Computed values

formula, symmetry, case, functional, remark, result
La2Pd4Sn3Ge, "P-4m2, No. 115", -, r2SCAN, -, calculated band-gap energy (incl. SOC) 0.00 eV
alpha-SnSe, -, point defect Sn_Se, r²SCAN+rVV10 with HSE06 band edges, further charges may be stable, PL band width W(300 K) for electron capture by the +4 state 0.22 eV
Hf2In5, -, "(100) surface slab, approximately 10 Å thick, with Zn on the outermost In sites", HSE06, -, D(E) averaged from about 0.2 eV below to about 0.2 eV above E_F 0.668 states/eV per atom
CdHg4S3Te2, R3m, on the lattice of MgHg4S3Te2, r2SCAN, -, lowest ω_opt(Γ) (< 0 if imaginary) 15.33 cm^-1
MgRhIn3, "Cmcm, No. 63", -, r2SCAN, -, optical absorption per unit volume of a small spherical particle in water between 400 and 700 nm 14 μm²/μm³; optical absorption per unit volume of a small spherical particle in water between 700 and 1350 nm 3.5 μm²/μm³
Mg3IrGa, "Pmmn, No. 59", -, r2SCAN, -, occupation n_5d per Ir atom 8.6; normalized first moment of the occupied Ir 5d projected density of states about E_F -2.59 eV; occupation n_4s per Ga atom 1.5; normalized first moment of the occupied Ga 4s projected density of states about E_F -6.95 eV; occupation n_4p per Ga atom 3.4; normalized first moment of the occupied Ga 4p projected density of states about E_F -2.77 eV
Rh4Ga3Si, "I4/mmm, No. 139", -, r2SCAN, -, unscreened plasma energy of the conduction electrons 5.90 eV; minimum unscreened plasma energy over polarizations 5.06 eV; lowest bulk plasmon energy 19.95 eV; solar absorptance α_s (opaque) 43 %; visible light transmission (VLT) through a 10 nm film 30 %; bandwidth of hyperbolic dispersion 0.00 eV
Sr3Ga2N4, "Pnna, No. 52", hole transport, HSE06 + spin-orbit coupling, -, "S (300 K, doping 1e+18 cm⁻³) 747 μV/K; S (300 K, doping 1e+19 cm⁻³) 549 μV/K; S (300 K, doping 1e+20 cm⁻³) 351 μV/K; S (300 K, doping 1e+21 cm⁻³) 157 μV/K"
Bi2FeGaO6, Pc, (20-1) surface, r²SCAN+U, -, γ_surf 0.88 J m-2
Ga2Al3As4N, "R3m, No. 160", -, PBEsol, -, lowest ω_opt(Γ) (< 0 if imaginary) 44.89 cm^-1
Re3OsN, "Pmma, No. 51", -, r2SCAN, -, K_0 414 GPa
KMgCl3·6H2O, "C2/c, No. 15", -, r2SCAN, -, volume per atom 12.6 Å³/atom
3R-LaCuO2, -, hole transport, r²SCAN + spin-orbit coupling, -, "S (900 K, doping 1e+18 cm⁻³) 932 μV/K; S (900 K, doping 1e+19 cm⁻³) 733 μV/K; S (900 K, doping 1e+20 cm⁻³) 535 μV/K; S (900 K, doping 1e+21 cm⁻³) 336 μV/K"
Ba2SrPuO6, "P2_1/c, No. 14", -, r²SCAN+U, -, magnetic moment per atom 0.00 μ_B/atom
Sr6YSc(BO3)6, "R-3, No. 148", at 300 kelvin, r2SCAN, -, a-axis lattice thermal conductivity of a single 100 nm grain 1.4 W/(m·K); lattice thermal conductivity κ_L of an individual 100 nm crystallite along the b axis 1.4 W/(m·K); lattice thermal conductivity along the c axis within a single 100 nm grain 1.5 W/(m·K)
IrIn2BiO8, "Cmmm, No. 65", "(010)-oriented surface, slab thickness = 10.4 Å", mBEEF, not the ground state, calculated band gap 0.00 eV